DFT results

With r²SCAN+rVV10, we obtain for Pm-3m NiAl(111) on P63/mmc ScAl3C3(0001) a shortest interatomic distance across the interface of 1.92 Å and a dipole potential step across the interface of 2.38 eV.

Calculations on LaAuSnS (R-3m) with r²SCAN+rVV10 yield a density of states at the Fermi level of 0.25 per eV per atom.

Calculations on a F_O center in BaZn2(PO4)2 (P2_1/c, #14) (4e site, x = 0.44, y = 0.65, z = 0.62, in the growth limit that most favours the defect) with r²SCAN with HSE06 band edges yield a formation energy with the Fermi level at midgap of 0.52 eV.

Calculations on HfV2S2Se3Te (Cm, #8) with r²SCAN+D3(BJ) yield a density of states N(E) averaged over approximately EF ± 0.4 eV of 0.384 states/eV per atom, an electron spin polarization in an energy window around EF of 41.87 %, a highest spin moment of any atom of 1.335 μB and an enthalpy of mixing ΔH_mix from the Cm end members Hf3S2Se3Te and V3S2Se3Te of 35.02 meV atom⁻¹.

Calculations on Cd4TeSe3 (Pm-3m, #221) with AM05 yield a density of states N(E) averaged over approximately EF ± 0.2 eV of 0.296 states/eV per atom.

Calculations on Sr6Ru3O14 (P3, #143) with HSE yield a valence band effective density of states Nv at 300 K of 8.6e+20 per cm³.

With HSE, we obtain for a Cu_i center in rock-salt potassium hydride a (2+/3+) thermodynamic transition level above the valence band edge of 0.33 eV, a (2+/3+) thermodynamic transition level below the conduction band edge of 4.17 eV, a (+/2+) thermodynamic transition level above the valence band edge of 0.58 eV, a (+/2+) thermodynamic transition level below the conduction band edge of 3.92 eV, a (-/+) thermodynamic transition level above the valence band edge of 3.83 eV and a (-/+) thermodynamic transition level below the conduction band edge of 0.67 eV.

Calculations on Y4PTeSe2 (P2/m, #10) with r²SCAN+rVV10 yield an unscreened Drude plasma frequency ħω_p of 3.74 eV, a minimum unscreened plasma energy over polarizations of 2.94 eV, an energy of the lowest plasmon mode of 2.13 eV, a transparency window width above the plasmon energy of 0.00 eV, a −ε′/ε″ (633 nm) of 0.40 and a total solar absorptance of an opaque surface of 51 %.

Calculations on HfY on ZrO2 with r²SCAN with HSE06 band edges (remark: a learned potential made the glass; doubtful) yield a p-type Schottky barrier height of 4.27 eV.

Calculations on La2ZnAs4 (I-4m2) with r²SCAN yield a position of the reflectivity dip of 520 nm and a dip reflectance of 34 %.

With r²SCAN, we obtain for WCr4Ru (F-43m, #216) an imaginary part of the dielectric constant due to interband transitions at 3 eV of 22 and an imaginary part of the dielectric constant due to interband transitions at 5 eV of 12.

Calculations on YAgAs (P63/mmc) with GGA-PBEsol yield a frequency of the lowest Γ-point optical mode (negative values denote imaginary frequencies) of 63.39 cm-1.

Calculations on Rb2Mn(SO4)2·6H2O (P2_1/c, #14) with r²SCAN+U (remark: without LO-TO splitting) yield a top zone-centre optical mode of 3489 cm-1.

With HSE, we obtain for Sr2AsI (R-3m, #166) a calculated smallest direct gap of 2.362 eV, a hole effective mass (harmonic mean over directions) of 0.659 m₀, a Hill shear modulus of 17.22 GPa, a modulus of elasticity (Hill average) of 42.80 GPa, an elastic stiffness coefficient c11 of 57.82 GPa and an elastic stiffness coefficient c12 of 16.18 GPa.

Calculations on SrBePF (P4/nmm) with r²SCAN yield a bulk modulus divided by modulus of rigidity of 1.59, a vl of 6.03 km/s, a shear-wave speed cs of 3.53 km/s, a vm of 3.92 km/s, a Debye temp. of 459 K and a lower limit of lattice thermal conductivity of 1.1 W/(m·K).

With a learned potential, we obtain for glassy Te-Ge-Si (22 at.% Ge and 11 at.% Si, balance Te) a dens. of 4.970 g/cm^3, an atomic number density ρ0 of 28.626 atoms/nm³ and an average coordination number Z of 2.716.